Simulation summary

Calculations on C<sub>6</sub>H<sub>8</sub>N<sub>10</sub>O<sub>10</sub> (#2) with HSE06+BSE yield a binding energy of the lowest zero-momentum exciton of 2.723 eV and an energy of the first bright exciton of 2.509 eV.